Calculated properties

According to DFT-PBEsol, Os$_8$Al$_4$Ge$_3$Si$_6$ (Cc) has a unit cell volume of 1196 Å³ and a number of formula units Z of 4.

According to DFT-PBEsol, SrZrSi2O7 (C2) has a unit cell volume (Z = 2) of 282.9 Å³.

At the DFT (r2SCAN) level, Sb$_2$TlO$_4$F (C2/m) shows a unit cell volume of 232.1 Å³, a number of atoms in the cell of 16 and a volume per atom of 14.51 Å³.

According to DFT (r2SCAN), ZrIn$_2$ (I4$_1$/amd) has a unit cell volume of 531.4 Å³ and a number of atoms in the cell of 24.

At the non-SCC DFTB (tight binding) level, Si$_5$C$_3$ (Cm) shows a unit cell volume of 228.9 Å³, a number of formula units Z of 2 and a volume per atom of 14.30 Å³.

According to rev-vdW-DF2, Bi2Te2O (C2/m) has a unit cell volume (10 atoms) of 276.2 Å³ and a volume per atom of 27.62 Å³.

According to DFT (r2SCAN), V6MnSi (Pm-3) has a unit cell volume of 102.6 Å³, a number of formula units Z of 1 and a volume per atom of 12.82 Å³.

At the DFT (r2SCAN) level, Y$_2$InAlC (P4/mmm) shows a unit cell volume (5 atoms) of 101.5 Å³.